* As₂TeSe₂ (space group R3̄m): the study of doping limits (r2SCAN+rVV10, against HSE06's band edges) EF − EV at the p-type doping limit 0.49 eV